DFT results

compound; symmetry; system; measured; functional; remark; result
YCoRu2Ga4; R-3m; -; -; r²SCAN; -; "mean Bader charge (Y) 1.71 e; mean Bader charge (Co) -0.17 e; mean Bader charge (Ru) -0.97 e; mean Bader charge (Ga) 0.10 e"
Pd4Au3Sb2; C2/m; -; -; r²SCAN; -; calculated band gap with spin-orbit coupling 0.00 eV
AgCuTiTe3; C2/m; mobile holes (h⁺); -; HSE06 + spin-orbit coupling; -; "highest power factor over relaxation time (300 K) 9.4 ×10¹⁰ W/(m K² s); highest power factor over relaxation time (600 K) 19 ×10¹⁰ W/(m K² s); highest power factor over relaxation time (900 K) 29 ×10¹⁰ W/(m K² s)"
HgBeSe2; I-42d; -; -; HSE06 + spin-orbit coupling; -; undoped Seebeck coefficient (900 K) -625 μV/K
PdSc8In7F48; P-1; -; -; r²SCAN; -; "shear modulus 23 GPa; Young's modulus 45 GPa"
Fe8Co2Si(111) slab; C2/m; -; -; r²SCAN; -; surface energy 2.5 J/m²
YMgZr; Pmmn; -; -; r²SCAN; -; states at the Fermi level 0.77 per eV per atom
Na2TlHgF8; P-1; -; -; r²SCAN; -; formation energy -2.1 eV per atom
Lu2Ni21B6; Fm-3m; -; -; r²SCAN; -; "mean Bader basin volume (Lu) 12.3 Å³; mean Bader basin volume (Ni) 10.7 Å³; mean Bader basin volume (B) 7.3 Å³"
La4As3Se; Pmmm; -; -; r2SCAN+rVV10; -; "reflectance (450 nm) 30 %; reflectance (550 nm) 31 %; reflectance (633 nm) 31 %; reflectance (650 nm) 31 %"
Cu4Cd2Zn; R-3; -; -; r2SCAN, Reuss's bound at 300 K; -; Reuss bulk modulus at 300 K by r2SCAN 103.1 GPa
Ga2TeSe; P63mc; +1.6% biaxial strain in the (0001) plane; -; PET-OMat-S+D3(BJ) (machine-learned potential); without LO-TO splitting; highest zone-center phonon frequency 280 cm⁻¹
LaBr3; Cmcm; -; LaBr3 (P63/m): refractive index = 2.05 (Ce-doped); r2SCAN+rVV10 shifted to the HSE06 gap; -; "refractive index at long wavelengths 2.06; electronic permittivity 4.23; refractive index at 589 nm 2.12; birefringence at long wavelengths 0.095; birefringence at 589 nm 0.105; Abbe number 23"
Rb2NaP; P63/mmc; -; -; r2SCAN+rVV10; -; "electron density of states mass 0.18 m_e; effective density of conduction states at 300 K 1.9e+18 per cm³; distance to the next conduction band 1.92 eV; hole mass 3.3 m_e; hole density of states mass 7.2 m_e; effective density of valence states at 300 K 4.8e+20 per cm³"
Fe(SO4)2; R3; -; -; r2SCAN+U; -; "mean Bader basin volume (Fe) 7.5 Å³; mean Bader basin volume (S) 3.5 Å³; mean Bader basin volume (O) 16.0 Å³"
VMo2C2; R-3m; -; -; GGA-PBEsol; -; lowest optical phonon at the zone centre (negative if imaginary) 117.4 cm⁻¹
YMnNi4; F-43m; -; -; r²SCAN; -; "nearest neighbours (Ni–Ni) 2.41 Å; nearest neighbours (Mn–Ni) 2.85 Å; nearest neighbours (Y–Ni) 2.86 Å"
Mg8IrAg2; C2/m; -; -; r²SCAN; -; "reflectance (450 nm) 67 %; reflectance (550 nm) 67 %; reflectance (633 nm) 62 %; reflectance (650 nm) 64 %"
RbCaSb; P4/nmm; -; -; r2SCAN+rVV10; -; "energy above hull 0.0 meV/atom; cohesive energy 2.94 eV/atom; density 3.40 g/cm³; formation energy with spin-orbit coupling -0.991 eV/atom"
C13H11NOS; P21; -; -; r2SCAN+rVV10; -; "hole mass (along b) 4.1 m_e; hole mass (at 4° from a) 23 m_e"
Cd5(BO3)2F4; P21/c; -; -; HSE; -; net magnetic moment 0.0 μB per atom
CrMoO4Cl; C2/m; -; -; r2SCAN+U shifted to the HSE06 gap; -; "refractive index at long wavelengths 2.03; electronic permittivity 4.13; refractive index at 589 nm 2.10; birefringence at long wavelengths 0.032; birefringence at 589 nm 0.033; Abbe number 21"
Cs2HgSe2; Pbam; electron carriers; -; HSE06 + spin-orbit coupling; -; "Seebeck coefficient at 600 K (doping 1e+18 per cm³) -514 μV/K; Seebeck coefficient at 600 K (doping 1e+19 per cm³) -320 μV/K; Seebeck coefficient at 600 K (doping 1e+20 per cm³) -155 μV/K; Seebeck coefficient at 600 K (doping 1e+21 per cm³) -75 μV/K"
IrRh7; Fm-3m; V_Rh^0 (next to 2 Ir and 10 Rh), 32-atom cell; -; N12; -; density of states within about 0.4 eV of the Fermi level 1.435 states/eV per atom